DFT results

[r²SCAN] Ca2Ni3PdSn4 [P-4m2]: electrons per atom (filled shells, Sn 5p) = 3.1, band centre from the Fermi level (filled shells, Sn 5p) = -2.95 eV
[r²SCAN] Y4Ni3Ag [Pmm2]: formation energy = -0.33 eV/atom
[r²SCAN] La3AcO4Cl4 [Pmm2]: energy above hull = 3 meV/atom, cohesive energy = 6.17 eV/atom, density = 5.84 g/cm³, formation energy with spin-orbit coupling = -3.509 eV/atom
[HSE06] K2WO3S [C2/m]: lattice constant a = 13.05 Å, lattice constant b = 6.236 Å, lattice constant c = 7.797 Å
[r²SCAN] BaSc(BO3)2 [R-3] (remark: metallic, and in good metals electrons carry most of the heat): bulk over shear modulus = 2.94, longitudinal sound speed = 5.69 km/s, transverse sound speed = 2.75 km/s, mean sound speed = 3.09 km/s, Debye temperature = 391 K, minimum lattice thermal conductivity = 1.1 W/(m K)
[r2SCAN+rVV10] HgMoO4 [C2/c]: formation energy = -1.61 eV/atom
[r2SCAN+D3(BJ)] GaTaO4 [F-43m], constrained to the GaVO4 lattice (remark: without LO-TO splitting): highest zone-center phonon frequency = 1250 cm-1
[r²SCAN] KRhF6 [R-3]: volume = 14.3 Å³/atom